Simulation summary

Calculations on orthorhombic Mo₃ThCs₂O₁₂ (space group Pnnm) with r2SCAN shifted to the HSE06 gap yield a direct-transition absorption onset at α = 1 × 10⁴ cm⁻¹ of 5.10 eV, a computed blueshift of the absorption onset from the bandgap of 0.03 eV, a direct-transition absorption onset at α = 10 × 10⁴ cm⁻¹ of 5.44 eV, a direct optical absorption coefficient α at λ = 589 nm of 0.00 per μm and a photovoltaic efficiency limit of a 0.5 μm film from direct optical transitions of 0.0 %.